InGeSe [R-3m], electrons
functional: HSE06+SOC
peak thermoelectric power factor per relaxation time at 300 K: 1.0 ×10¹⁰ W/(m K² s)
peak thermoelectric power factor per relaxation time at 600 K: 3.3 ×10¹⁰ W/(m K² s)
peak thermoelectric power factor per relaxation time at 900 K: 11 ×10¹⁰ W/(m K² s)